First-principles data

monoclinic Ga2S3(010) with a NaCl-type ThGe(100) overlayer by r²SCAN+rVV10 with HSE06 band edges (remark: this method failed a lab check: a barrier's change between two metals on one substrate) -> n-type Schottky barrier height 1.16 eV, p-type Schottky barrier height 1.82 eV
ordered GeSe0.5Te0.5, sheet, +1.5% uniaxial strain along a shortest lattice vector by GLLB-SC -> harmonic mean of the directional hole effective masses 0.138 m_0
C15 HfW2 (space group Fd-3m) by r2SCAN -> λ 0.20, relative contribution of the three lowest phonon branches to λ 17 %, superconducting Tc 0.00 K, superconducting critical temperature Tc (anisotropic calculation) 0.00 K, renormalized Sommerfeld coefficient γ0(1 + λep) 3.1 mJ/(K² mol of formula units), spin-summed density of states at the Fermi energy 0.36 per eV per atom
BaSrAu2P2 (space group P-3m1) by PET-OMAD-S (machine-learned potential) -> isotropic shear modulus μ (Hill approximation) 39.83 GPa, Hill-averaged Young's modulus 99.58 GPa, C11 144.1 GPa, C12 46.38 GPa, C13 34.91 GPa, C33 93.30 GPa
W3Se2S4 (space group P3m1) by r²SCAN+rVV10 -> excess energy of the non-polar reference phase over the polar crystal 85.1 meV per atom
Ag3TaTe4 (space group P-43m) by r²SCAN+rVV10 -> electric field gradient Vzz at Ag -4.10 ×10²¹ V/m², silver electric field gradient (EFG) asymmetry parameter 0.00, electric field gradient Vzz at Ta 0.00 ×10²¹ V/m², electric field gradient Vzz at Te -6.59 ×10²¹ V/m², tellurium electric field gradient (EFG) asymmetry parameter 0.00
(10-10)-oriented PrCd3P3 surface (space group P63/mmc) by r2SCAN (remark: 4f levels left out) -> surface IP 4.46 eV
BeSb2 (space group I41/amd) by r²SCAN+rVV10 -> magnetic moment per atom 0.00 Bohr magnetons per atom
Ba5Bi2O9(O2) (space group C2) by r2SCAN -> density of states effective mass for electrons 1.1 m_0, CB effective density of states at 300 K 2.7e+19 per cm³, energy difference between the first and second conduction bands 0.07 eV, effective hole mass 5.8 m_0, hole DOS effective mass 6.4 m_0, NV (300 K) 4e+20 per cm³
Ni7PtGe8 (space group P-1) by r²SCAN, harmonic -> highest phonon frequency calculated with r2SCAN 281 1/cm, r2SCAN minimum phonon frequency ω_min over cell-doubling modes (< 0 if imaginary) 51 1/cm, r2SCAN upper-to-lower edge frequency ratio of the lowest phonon band gap (1 if no gap) 1.00
Ti3Zn2In (space group P4/mmm) by r2SCAN -> ρλ along the worst axis 42.8 ×10⁻¹⁶ Ω m²
CaCr2Se4 (space group P2/m) by r2SCAN -> second-order elastic constant C44 30.4 GPa, second-order elastic constant C55 35.1 GPa, second-order elastic constant C66 44.2 GPa, second-order elastic constant C15 -15.7 GPa, second-order elastic constant C25 10.4 GPa, second-order elastic constant C35 -2.4 GPa
MnCoPd2Ni8 (space group P-1), +2.4% biaxial strain in the (001) plane, other dimensions held by r2SCAN (remark: doubtful: the cells may be in different spin or electronic states, so their differences needn't come from the stated change) -> minimum first-shell coordination distance d_min of Pd 2.528 Å
HgO2 (space group C2/m) by r²SCAN+rVV10 -> root-mean-square displacement of Hg along one axis at 298 K 0.135 Å, root-mean-square displacement of O along one axis at 298 K 0.153 Å
K2LiScI5Br (space group Cm) by PBEsol -> ΔEf -1.56 eV/atom
hexagonal Mn5Ge3(0001) on a trigonal SnS2(0001) substrate by r²SCAN+rVV10 -> shortest nearest-neighbor distance across the interface 2.26 Å, interface dipole barrier -2.27 eV
Sr2Ga2Si (space group C2/m) by r2SCAN -> second-order elastic constant C44 47.1 GPa, second-order elastic constant C55 36.6 GPa, second-order elastic constant C66 31.9 GPa, second-order elastic constant C15 -3.6 GPa, second-order elastic constant C25 5.0 GPa, second-order elastic constant C35 -23.1 GPa
Cs2TaOBr3Cl2 (space group Fmm2) by r2SCAN -> volume per atom 33.3 A^3/atom
V3IrPt2 (space group Imma) by r2SCAN -> d ln μ/d ln V of the magnetic moment μ 6.11, modulus of hydrostatic compression 238 GPa
AgNa2VSe4 (space group I-42m) by LDA -> electron effective mass 1.10 m_0
Ba2MgBiSb (space group Cmc21), at 600 K by r²SCAN+rVV10 -> lattice thermal conductivity κL in the a direction 1.0 W/mK, LTC along the b-axis 0.59 W/mK, κ_lat (c axis) 0.76 W/mK
Zn2CrN3 (space group Cmc21), at 600 K by r2SCAN -> lattice thermal conductivity along the a axis within a single 100 nm grain 5.1 W/mK, κL along b in a single 100 nm grain 5.5 W/mK, lattice thermal conductivity along the c axis within a single 100 nm grain 5.9 W/mK
HfTi2V (space group P4/mmm) by r2SCAN -> σ_abs/V for a small spherical nanoparticle in water at λ = 400–700 nm 13 μm²/μm³, σ_abs/V for a small spherical nanoparticle in water at λ = 700–1350 nm 6.3 μm²/μm³
CaMgBr4 (space group C2/m) by r²SCAN+rVV10 -> electric field gradient Vzz at Ca 0.97 ×10²¹ V/m², calcium electric field gradient (EFG) asymmetry parameter 0.91, modulus of the calcium nuclear quadrupole coupling e²Qq/h 0.956 MHz, highest ν_NQR(Ca) 0.187 MHz, electric field gradient Vzz at Mg 0.34 ×10²¹ V/m², magnesium electric field gradient (EFG) asymmetry parameter 0.75